Calculated properties

We ran r2SCAN+rVV10 on the (211) Ba₄Nb₆O₁₉ surface [I23] (remark: from the mean of two faces 1.6 eV apart; the crystal distorts in a learned potential) and found that its surface semilocal electron affinity is 4.68 eV and its surface semilocal ionisation energy is 6.36 eV.
When the (110) bismuth dioxide surface [C2/c] is calculated with r2SCAN+rVV10, the surface semilocal electron affinity is 4.12 eV and the surface semilocal ionisation energy is 5.75 eV.